Computed values

compound	space group	method	elongation of the equilibrium crystal shape	Wulff shape flatness	relative area of the most exposed facet family in the Wulff construction [%]	weighted surface energy of the Wulff shape [J/m^2]	formation energy at a particle size of 5 nm [eV per atom]	sphericity of the Wulff shape
trigonal CaBi2O6	P-31m	r2SCAN	1	1.07	35	0.79	-1.386	0.96